Calculated properties

[DFT (r2SCAN)] Mo3S3I [R-3]: E_above_hull = 14 meV/atom, energy of cohesion = 4.59 eV/atom, total density of states (TDOS) at EF = 0.58 per eV per atom, unrenormalised electronic heat capacity coefficient = 9.59 mJ/(mol K²), calculated density = 5.80 g/cc, SOC-corrected formation energy = -0.728 eV/atom
[DFT (r2SCAN)] RbBrO4 [Pnma]: heat capacity at 50 K and constant volume = 51.0 J/(mol K), heat capacity at 100 K and constant volume = 73.2 J/(mol K), heat capacity at 200 K and constant volume = 98.4 J/(mol K), heat capacity at 298 K and constant volume = 114.6 J/(mol K), heat capacity at 600 K and constant volume = 136.8 J/(mol K), heat capacity at 1000 K and constant volume = 144.6 J/(mol K)
[DFT (r2SCAN)] Ni2Ge [P2_1/m]: E_above_hull = 24 meV/atom, energy of cohesion = 4.63 eV/atom, total density of states (TDOS) at EF = 0.35 per eV per atom, unrenormalised electronic heat capacity coefficient = 2.49 mJ/(mol K²), calculated density = 8.78 g/cc
[r²SCAN+rVV10] amorphous Si oxynitride with 95% N (remark: a learned potential made the glass): vibrational entropy S_vib at 300 K = 1.179 k_B per atom, zero point energy EZP = 112 meV/atom
[r²SCAN+rVV10, harmonic, at constant volume] Mo2HgTe4 [R-3m]: r2SCAN harmonic phonon heat capacity at 298 K = 165.9 J/(mol K)
[PBEsol+DMFT] ZnRh2Nb [Fmmm]: Sommerfeld parameter γ = 3.700 mJ/(mol K²)
[DFT (r2SCAN)] FeSb with 5/10 substitution of Fe atoms by Zn and 3/10 substitution of Sb atoms by In: volume change relative to the constituent elements = -4.85 %, formation enthalpy = 0.0890 eV/atom, energy relative to competing phases = 0.20 eV/atom
[PBEsol+DMFT] B20 MnSi [P2_13]: Sommerfeld parameter γ = 10.494 mJ/(mol K²); vs experiment: Sommerfeld coefficient 36 mJ/(mol K²)
[DFT (r2SCAN)] AgIn2 with Au on 3 of 8 Ag sites and Pb on 3 of 16 In sites (remark: it fails the test of stability): volume change relative to the constituent elements = -3.44 %, formation enthalpy = -0.0825 eV/atom, energy relative to competing phases = 0.0578 eV/atom
[DFT (r2SCAN)] SrNi4SbAs2 [P4/mmm]: E_above_hull = 100 meV/atom, energy of cohesion = 4.04 eV/atom, total density of states (TDOS) at EF = 0.70 per eV per atom, unrenormalised electronic heat capacity coefficient = 13.12 mJ/(mol K²), calculated density = 6.98 g/cc, SOC-corrected formation energy = -0.452 eV/atom
[PBEsol+DMFT] ZnFeMnMo [F-43m], (001) plane strained biaxially by -4.5%, remaining dimensions unchanged: Sommerfeld parameter γ = 22.720 mJ/(mol K²)
[DFT (r2SCAN)] half-Heusler SnAuY [F-43m]: heat capacity at 50 K and constant volume = 32.1 J/(mol K), heat capacity at 100 K and constant volume = 57.6 J/(mol K), heat capacity at 200 K and constant volume = 69.6 J/(mol K), heat capacity at 298 K and constant volume = 72.6 J/(mol K), heat capacity at 600 K and constant volume = 74.1 J/(mol K), heat capacity at 1000 K and constant volume = 74.7 J/(mol K)
[DFT (r2SCAN)] InCu2Zr2 [P4/mbm]: E_above_hull = 22 meV/atom, energy of cohesion = 4.64 eV/atom, total density of states (TDOS) at EF = 0.63 per eV per atom, unrenormalised electronic heat capacity coefficient = 7.40 mJ/(mol K²), calculated density = 7.85 g/cc
[DFT (r2SCAN)] PdRh2V [P4/mmm]: E_above_hull = 76 meV/atom, energy of cohesion = 5.21 eV/atom, total density of states (TDOS) at EF = 0.94 per eV per atom, unrenormalised electronic heat capacity coefficient = 8.84 mJ/(mol K²), calculated density = 10.96 g/cc
[DFT (r2SCAN)] RuMoHf2 [P4/mmm]: E_above_hull = 86 meV/atom, energy of cohesion = 6.57 eV/atom, total density of states (TDOS) at EF = 0.73 per eV per atom, unrenormalised electronic heat capacity coefficient = 6.88 mJ/(mol K²), calculated density = 13.16 g/cc, SOC-corrected formation energy = -0.416 eV/atom
[DFT (r2SCAN)] BeZr [Cmcm]: E_above_hull = 64 meV/atom, energy of cohesion = 4.84 eV/atom, total density of states (TDOS) at EF = 0.72 per eV per atom, unrenormalised electronic heat capacity coefficient = 3.40 mJ/(mol K²), calculated density = 5.13 g/cc